When tetragonal Cu₄CrTe₄ in I-42m is calculated with DFT (r2SCAN), the ħω_p is 2.52 eV, the rms band velocity at the Fermi level is 3.70 ×10⁵ m/s, the product of electrical resistivity ρ and carrier mean free path λ is 30.0 ×10⁻¹⁶ Ω m², the ħω_p,min is 2.22 eV, the largest principal plasma frequency is 2.66 eV and the ρλ product along the best axis is 27.0 ×10⁻¹⁶ Ω m².

We ran SevenNet-l3i5 (machine-learned potential) on hexagonal YNi₃Zn₂ in P6/mmm and found that its G_VRH is 57.35 GPa, its Young's modulus (Voigt–Reuss–Hill average) is 150.5 GPa, its elastic constant C11 is 200.2 GPa, its elastic constant C12 is 93.12 GPa, its elastic constant C13 is 93.13 GPa and its elastic constant C33 is 244.2 GPa.